Calculated properties

At the r2SCAN level, Hf4TiN4 [I4/m] shows a ρ of 12.1 g cm⁻³.

At the r²SCAN+rVV10 level, C12H36Cl3CrO6S6 [R-3] shows a B/G of 2.24, a longitudinal sound velocity vL of 3.81 km/s, a sound velocity vT (shear mode) of 2.02 km/s, a mean sound velocity vm of 2.25 km/s, a Debye temperature θD of 309 K and a minimum lattice contribution to the thermal conductivity of 0.92 W/m·K.

According to r²SCAN+SOC, electrons in the conduction band of strontium zirconate [Imma] has a S at carrier concentration 1e+18 cm⁻³ and T = 900 K of -657 uV/K, a S at carrier concentration 1e+19 cm⁻³ and T = 900 K of -460 uV/K, a S at carrier concentration 1e+20 cm⁻³ and T = 900 K of -272 uV/K and a S at carrier concentration 1e+21 cm⁻³ and T = 900 K of -139 uV/K.

According to r2SCAN, chalcopyrite copper aluminum disulfide (temperature: 300) has a κph ∥ c (300 K, BTE, r2SCAN) of 6.94 W/m·K.

According to r²SCAN+rVV10, Tl3LaSm2S6 [C2/m] has a closest Sm–S contact distance of 2.81 Å, a closest La–S contact distance of 2.88 Å and a closest Tl–S contact distance of 3.20 Å.

At the HSE06 level, Cs4Rb2BiSb [P-6m2] shows a theoretical electronic band gap of 0.50 eV.

At the r²SCAN+U level, La3TiO6 [P21/m] shows a magnetization M of 0.00 μB per atom.

According to r²SCAN+rVV10, Zr3SeCl7 [P3m1] has an electron effective mass m* of 8.70 m₀.

According to r2SCAN, EuCoOS [P63mc] has a closest Co–O contact distance of 1.88 Å, a closest Eu–O contact distance of 2.33 Å and a closest Co–S contact distance of 2.34 Å.

According to r²SCAN+SOC, Pd(SO4)2 [C2/m] (remark: The undoped crystal's own electrons and holes change the coefficient by 10 μV/K or more up to 10¹⁸ per cm³ at 900 K, and the second set's often at heavier doping and lower temperature too. Those values hang on the gap, and on giving electrons and holes the same relaxation time. r2SCAN usually makes a gap too narrow. HSE06 gives these bands a gap of 2.83 eV; The holes are so heavy that they may hop rather than move in bands, which the calculation assumes) has an intrinsic carrier concentration ni at T = 900 K of 8.3e+16 cm^-3.

At the r²SCAN+rVV10 level, CsIn2Sn2Cl7 [Imm2] shows a cell volume per atom of 32.9 Å³ per atom.

At the r²SCAN with HSE06 band edges level, Co vacancy in Co3InSnS2 [R-3m] (remark: further charges may be stable) shows a transition level ε(-/0) measured from the VBM of 0.40 eV, a transition level ε(-/0) measured down from the CBM of 0.32 eV, a transition level ε(2-/-) measured from the VBM of 0.53 eV and a transition level ε(2-/-) measured down from the CBM of 0.19 eV.

At the r²SCAN+U+rVV10 level, RbTlCo2Br6 [C2/c] shows a formation energy relative to the convex hull of 56 meV atom⁻¹, a ρ of 4.50 g cm⁻³ and a formation energy per atom including spin-orbit coupling of -0.933 eV/atom.

At the r²SCAN shifted to the HSE06 gap level, BaV2TeO8 [C2/m] shows a long-wavelength limit of the optical refractive index n∞ of 2.17, an electronic dielectric constant of 4.70, an optical constant n at 589 nm of 2.33, a Δn (long-wavelength limit) of 0.086, a birefringence Δn at 589 nm of 0.165 and a direct-transition absorption onset at α = 1 × 10⁴ cm⁻¹ of 2.92 eV.

At the PBEsol+DMFT level, Nb3VN5 [Cm] shows a largest persistent d-electron local moment in the paramagnet of 0.589 μB, a largest equal-time local magnetic moment of any d shell of 1.797 μB and a quasiparticle mass enhancement 1/Z of 1.549.

At the r²SCAN+rVV10 shifted to the HSE06 gap level, C26H38N4O8P2 [P-1] shows a principal refractive index at 589 nm (46° from a) of 1.62, a principal refractive index at 589 nm (axis inclined 40° to c) of 1.82 and a 589 nm refractive index along an indicatrix axis inclined at 21° to b of 2.01.

According to r²SCAN+rVV10, Ba8As3PBr4 [R-3m] has a cell volume per atom of 37.8 Å³ per atom.

At the r²SCAN with HSE06 band edges level, a Sm-site vacancy (V_{Sm}) in Li3SmSb2 [P-3m1] (growth conditions giving the lowest defect formation energy) (remark: further charges may be stable) shows a defect formation enthalpy with the Fermi energy at midgap of 1.45 eV.

At the r²SCAN+U level, Mg2ScWO6 [P1] shows a m*_DOS (electrons) of 12 m₀, an effective density of states in the conduction band at 300 K of 1e+21 cm^-3, an energy offset of the next same-spin conduction band of 0.08 eV, a hole effective mass mp* of 7.9 m₀, a hole DOS mass mdh of 8.9 m₀ and a valence-band effective DOS at 300 K of 6.7e+20 cm^-3.

At the r2SCAN level, BaV3O8 [C2/m] (+1% biaxial strain in the (001) plane) shows a density of electronic states g(E) within roughly 0.4 eV on either side of the Fermi level of 0.158 states/eV per atom, a spin polarization around the Fermi energy of 97.92 %, a largest local spin magnetic moment μ_spin of 0.903 μB, a strain energy Es of 0.829 meV atom⁻¹ and a mean in-plane stress σ∥ (positive = tensile) of 1.124 GPa.

According to r2SCAN, the hemisodium phosphate(10-2) surface [P21/c] (H-terminated, with H and O beneath, from the bulk band edges) has a surface electron affinity of 1.83 eV.

According to r2SCAN, Ca2Rh5ZnSi2 [P4/mbm] has a Ca 3d projected DOS at the Fermi level (states/eV per Ca atom) of 0.15, a Rh 4d projected DOS at the Fermi level (states/eV per Rh atom) of 0.42, a Zn 3d projected DOS at the Fermi level (states/eV per Zn atom) of 0.009 and a Si 3p projected DOS at the Fermi level (states/eV per Si atom) of 0.26.

At the HSE06 level, a film with its surfaces parallel to the (100) planes of TlHBr2 (thickness: approx. 7 Å, indexing: ordered cell, substitution: Cl for outermost Br) shows a theoretical electronic band gap of 3.72 eV.

According to r2SCAN, Cr4Rh7Pt [P-1] has a maximum spin moment within an atomic sphere of 2.81 μB.